Calculated properties

danburite (CaSi2B2O8) / r2SCAN / average Bader volume per Ca atom 12.4 Å³ / average Bader volume per Si atom 2.7 Å³ / average Bader volume per B atom 1.1 Å³ / average Bader volume per O atom 14.5 Å³